Within r2SCAN, rhombohedral ZrNbV3Mo (R3m, no. 160) is found to have a unit cell volume (hexagonal axes, 18 atoms) of 292.3 Å³.
Within LDA, tetragonal RuRhAl2 (P4/mmm, no. 123) is found to have a unit cell volume (Z = 1) of 51.53 Å³.
trigonal BaNiZnF6 (P312, no. 149) was studied in LDA, where its unit cell volume equals 129.8 Å³ and its number of atoms in the cell equals 9.
hexagonal ZrCrO2 (P-6, no. 174) was studied in PBE, where its unit cell volume equals 139.9 Å³ and its number of atoms in the cell equals 12.
Within SevenNet-0 (machine-learned potential), orthorhombic Ta2AlC (Cmcm, no. 63) is found to have a unit cell volume (Z = 4) of 232.7 Å³ and a volume per atom of 14.54 Å³.
SbAs2P (R3m) was studied in r²SCAN+rVV10, where its unit cell volume (hexagonal axes, Z = 3) equals 270.7 Å³.
Within r2SCAN, orthorhombic CdZn3Te2Se2 (Amm2, no. 38) is found to have a unit cell volume of 433.7 Å³ and a number of formula units Z of 2.
La2PdAu3Sn2 (P3m1) was studied in r2SCAN, where its unit cell volume equals 188.8 Å³ and its number of atoms in the cell equals 8.
orthorhombic LaYCu2O2Se2 (Pmma, no. 51) was studied in HSE06, where its unit cell volume equals 279.0 Å³ and its number of formula units Z equals 2.
monoclinic Ge9O17 (P21, no. 4) was studied in r2SCAN, where its unit cell volume equals 510.1 Å³ and its number of atoms in the cell equals 52.
alpha-HfNBr was studied in r²SCAN+rVV10, where its unit cell volume (Z = 2) equals 126.0 Å³.
tetragonal Y3V2N6 (I4/mmm, no. 139) was studied in PBE, where its unit cell volume (Z = 2) equals 271.7 Å³.